Within evGW0 from r²SCAN, trigonal Mg₂ZnP₂ (P3m1, #156) is found to have an E_g^dir (evGW₀) of 2.49 eV.
pyrite-type MgSe₂ was studied in evGW0 from r²SCAN, where its E_g^dir (evGW₀) equals 3.60 eV.
trigonal AlGeO₃ (P-31m, #162) was studied in evGW0 from r²SCAN, where its E_g^dir (evGW₀) equals 6.49 eV.
Within evGW0 from r²SCAN, monoclinic Mg₄ZnO₅ (C2/m, #12) is found to have an E_g^dir (evGW₀) of 7.35 eV.